Calculated properties

crystal, space group, theory, remark, result
a-CoNb (atomic ratio Co:Nb = 84:16), -, r2SCAN meta-GGA, a learned potential made the glass; some cells are partly ordered, density 8.90 g/cc
BaGe7As6P6, P-1, r2SCAN meta-GGA, -, density 4.593 g/cc; mean nearest-neighbour (NN) spacing 2.393 Å; length of lattice vector a 8.084 Å; b 8.141 Å; c-axis lattice parameter 8.197 Å; average distance from P to its 3 nearest neighbors 2.378 Å
Hg4Te2SeS, I-42m, r2SCAN+rVV10, -, density 7.85 g/cc; energy above the lowest-energy combination of other phases 37 meV per atom; E_coh per atom 1.89 eV atom⁻¹; electronic DOS g(E_F) 0.01 per eV per atom
Pr2InH2, I4/mmm, r2SCAN meta-GGA, -, density 6.50 g/cc; energy above the lowest-energy combination of other phases -27 meV per atom; electronic DOS g(E_F) 0.26 per eV per atom
K2NiAs2, Cmcm, r2SCAN+rVV10, -, density 3.71 g/cc; energy above the lowest-energy combination of other phases -20 meV per atom; E_coh per atom 3.10 eV atom⁻¹
CoFe3Y4B4, Pmm2, r2SCAN meta-GGA, -, density 5.68 g/cc; energy above the lowest-energy combination of other phases 241 meV per atom; E_coh per atom 5.13 eV atom⁻¹; electronic DOS g(E_F) 0.38 per eV per atom
MoAlO3, P21/m, r2SCAN+U, -, density 4.76 g/cc; energy above the lowest-energy combination of other phases 89 meV per atom
SnAl2Si2, P-3m1, r2SCAN meta-GGA, -, density 3.73 g/cc; energy above the lowest-energy combination of other phases 193 meV per atom; E_coh per atom 3.76 eV atom⁻¹; electronic DOS g(E_F) 0.22 per eV per atom
MoSrS4, C2/m, vdW-DF3-opt2, -, density 3.22 g/cc; energy above the lowest-energy combination of other phases 243 meV per atom
Ge4Te2SeS, Fmm2, r2SCAN+rVV10, -, density 5.52 g/cc
Al4MnZnS8, P-4, r2SCAN+rVV10, -, density 2.75 g/cc; energy above the lowest-energy combination of other phases 22 meV per atom; E_coh per atom 4.41 eV atom⁻¹
amorphous Si51La49 oxynitride with 9% N, -, a learned potential, -, density 4.616 g/cc; number density 68.350 atoms/nm³; mean coordination of the cations 5.657
LaSrTe2, P-3m1, r2SCAN+rVV10, -, density 5.68 g/cc; energy above the lowest-energy combination of other phases 12 meV per atom; E_coh per atom 4.72 eV atom⁻¹; electronic DOS g(E_F) 0.39 per eV per atom
PrAsTe, Pnma, r2SCAN+rVV10, -, density 6.88 g/cc; energy above the lowest-energy combination of other phases -74 meV per atom
Au2SiO3, P212121, r2SCAN meta-GGA, -, density 9.12 g/cc; energy above the lowest-energy combination of other phases 207 meV per atom; E_coh per atom 4.65 eV atom⁻¹
Mg3BeS4, Cm, r2SCAN meta-GGA, -, density 2.135 g/cc; mean nearest-neighbour (NN) spacing 2.281 Å; length of lattice vector a 12.82 Å; b 3.835 Å; c-axis lattice parameter 6.739 Å; β (conventional cell) 99.42 degrees